We ran r2SCAN, against HSE06's band edges on a P interstitial in Cu2 S2 Se2 Sn1 Zn1 (Fmm2) and found that its donor depth below E_c is 0.30 eV, its acceptor level position above E_v is 0.75 eV and its depth ΔE of the deepest defect level from the closer of E_c and E_v is 0.30 eV.
When Ga1 La2 O7 Sb1 (Imma) is calculated with r2SCAN+SOC, the VB spin splitting is 0.00 meV, the linear-in-k valence-band spin-splitting parameter is 0.00 eV Å, the spin splitting of the conduction band is 0.00 meV and the SOC-induced spin-splitting parameter α (conduction band) is 0.00 eV Å.
We ran r2SCAN+rVV10 on C₇H₁₂Li₂O₁₁S (P-1) and found that its second-order elastic constant C11 is 34.8 GPa, its second-order elastic constant C12 is 21.6 GPa, its second-order elastic constant C13 is 13.6 GPa, its second-order elastic constant C22 is 53.3 GPa, its second-order elastic constant C23 is 11.2 GPa and its second-order elastic constant C33 is 94.4 GPa.
When titanium dioxide (110) [P4₂/mnm] on 4H silicon carbide (10-10) is calculated with r2SCAN+rVV10, the work of separation W_sep is 1.86 J/m², the shortest film–substrate distance is 1.48 Å and the interface dipole Δ is 0.29 eV.
When CaNpZr2O8 (Cmmm) is calculated with r2SCAN shifted to the HSE06 gap, the a-axis refractive index at 589 nm is 2.14, the index of refraction for b-polarized light (589 nm) is 2.11 and the refractive index at 589 nm for light polarized along c is 2.20.
When C12A7 (Ca₁₂Al₁₄O₃₃) (I-4) is calculated with r2SCAN+rVV10 (remark: without LO-TO splitting), the highest phonon wavenumber at q = 0 (without LO–TO splitting) is 939 cm-1.
We ran r2SCAN meta-GGA on As1 Fe1 Ge4 (P3m1) and found that its cell volume per atom is 22.6 Å³ per atom.
We ran PET-OMat-S+D3(BJ) (machine-learned potential) on GaPGeS (P3m1) and found that its max. Γ phonon freq. (computed cell) is 380.4 cm-1.
We ran r2SCAN+U on Cr2 O24 P6 Sb1 Ti3 (P1) and found that its formation energy relative to the convex hull is 91 meV/atom, its mass per unit volume is 3.38 g/cm^3 and its formation energy with SOC is -2.543 eV atom⁻¹.
We ran r2SCAN+rVV10 on Cd4 Mn1 Se5 (I-4) and found that its ab-plane hole mass is 1.5 m_0 and its m_h* (∥ c) is 1.0 m_0.
We ran r2SCAN meta-GGA on Al1 O3 Rb3 (C2/m) and found that its second-order elastic constant C46 is 9.1 GPa.
We ran r2SCAN meta-GGA on CuIn2AsS2 (I-4m2) and found that its per-atom electron population of the occupied Cu(3d) states is 9.8, its copper 3d band centre (filled states only, Fermi level at zero) is -1.61 eV, its per-atom electron population of the occupied In(5s) states is 1.0, its indium 5s band centre (filled states only, Fermi level at zero) is -6.72 eV, its per-atom electron population of the occupied In(5p) states is 1.6 and its per-atom electron population of the occupied As(4s) states is 1.5.
We ran r2SCAN+rVV10 on Ag1 Cl6 K1 Mg1 (C2) and found that its m*_DOS (electrons) is 8.7 m_0, its effective density of states at the conduction band edge at 300 K is 6.4e+20 cm^-3, its hole eff. mass is 5.2 m_0, its density of states effective mass of holes is 6.6 m_0, its hole effective density of states (Nv) at 300 K is 4.2e+20 cm^-3 and its energy offset between the first and second valence bands is 0.34 eV.
When α-tetrathiafulvalene (C₆H₄S₄) (under 1 GPa pressure) is calculated with r2SCAN+D3(BJ), the hole effective mass (harmonic mean over directions) is 1.810 m_0.
When Hf2 Ni1 Rh1 (P2₁/m) is calculated with r2SCAN meta-GGA, the hyperbolic bandwidth is 0.00 eV and the mean imaginary dielectric constant ε₂ due to interband transitions at wavelengths of 800 to 2500 nm is 41.
When electrons in La2 O4 Zn1 (Pnma) is calculated with r2SCAN+SOC, the Seebeck coefficient at 900 K and a carrier concentration of 1e+18 cm⁻³ is -573 μV/K, the Seebeck coefficient at 900 K and a carrier concentration of 1e+19 cm⁻³ is -376 μV/K, the Seebeck coefficient at 900 K and a carrier concentration of 1e+20 cm⁻³ is -188 μV/K and the Seebeck coefficient at 900 K and a carrier concentration of 1e+21 cm⁻³ is -40 μV/K.